* ordered FeNi2Mg0.5Hg0.5N (I4/mmm): r2SCAN cell volume V 228.7 Å³, number of atoms in the cell 20
* wolframite-type ScTaO4 (P2/c): r2SCAN unit cell volume (Z = 2) 139.8 Å³
* TiCoMoAl (F-43m): revTPSS (remark: doubtful: the cell isn't fully relaxed) cell volume V (Z = 4) 222.7 Å³
* Z phase (NbCrN): r2SCAN+SOC unit cell volume 66.61 Å³, number of formula units Z 2, volume per atom 11.10 Å³
* TlAlAs2 (P4/mmm): PET-MAD-S 1.6 (machine-learned potential) unit cell volume (4 atoms) 89.89 Å³
* LiIn3As2S2 (P-4m2): PBEsol unit cell volume 201.0 Å³, number of formula units Z 1
* tungsten (W): rSCAN volume of the unit cell (2 atoms) 31.90 Å³
* PtIn2SnO6 (R3): MACE-MPA-0 (machine-learned potential) conventional cell volume (hexagonal axes) 394.9 Å³, number of formula units Z 3